{"compound": "Ta3Pb", "space_group": "Cmcm", "method": "DFT (PBEsol)", "lowest q = 0 optical phonon frequency ν_opt (minus sign if imaginary) [1/cm]": 42.47}
{"compound": "IrRhCuGa", "space_group": "F-43m", "method": "DFT (PBEsol)", "lowest q = 0 optical phonon frequency ν_opt (minus sign if imaginary) [1/cm]": 147.2}
{"compound": "FeRhF6", "space_group": "R-3", "method": "DFT (PBEsol)", "lowest q = 0 optical phonon frequency ν_opt (minus sign if imaginary) [1/cm]": 133.6}
{"compound": "CaMgLuWO6", "space_group": "Cm", "method": "SevenNet-0 (machine-learned potential)", "lowest q = 0 optical phonon frequency ν_opt (minus sign if imaginary) [1/cm]": 94.78}